PET-OMat-S (machine-learned potential) predicts that NaAu2CdGe2 (Imm2) has a unit cell volume of 254.4 Å³ and a number of atoms in the cell of 12.

r²SCAN gives BTaO4 (F-43m) a unit cell volume of 438.3 Å³ and a number of atoms in the cell of 24.

BLYP gives Cu₃Pd₃Si₂ (#47) a unit cell volume of 114.0 Å³ and a number of formula units Z of 1.

r²SCAN predicts that AlTiRh₂ (#225) has a volume of the unit cell (16 atoms) of 224.5 Å³.